DFT results

| crystal | space group | method | remark | theoretical energy difference ΔE (absorption onset minus band gap) [eV] | direct absorption onset at α = 10 μm⁻¹ [eV] | direct absorption coefficient at 589 nm [per μm] | η$_{max}$ of an ideal 0.5 μm thick solar cell (direct transitions only) [%] |
|---|---|---|---|---|---|---|---|
| monoclinic Cu$_{4}$PtO$_{5}$ | P2/m | r2SCAN shifted to the HSE06 gap | - | 0.11 | 2.41 | 0.00 | 18.1 |
| β-PtI$_{2}$ | - | r2SCAN+rVV10 shifted to the HSE06 gap | - | 0.06 | 2.24 | 1.9 | 20.9 |
| monoclinic Cs$_{3}$ScPu$_{2}$Te$_{6}$ | C2/m | r2SCAN+rVV10 shifted to the HSE06 gap | - | 0.28 | 2.83 | 1.1 | 16.6 |
| orthorhombic KEr$_{2}$CuSe$_{4}$ | Cmcm | r2SCAN shifted to the HSE06 gap | 4f levels left out | 0.49 | 3.50 | 0.14 | 11.2 |